Calculated properties

ZrSiS (space group P4/nmm), spin-orbit: if heavy | phonons alone in r2SCAN, at 300 K | r2SCAN electron-phonon resistivity at 300 K, SOC-corrected where applicable: 19.34 micro-ohm cm | conduction-electron mean free path at 300 K calculated with r2SCAN plus any correction for spin-orbit interaction: 26.7 nm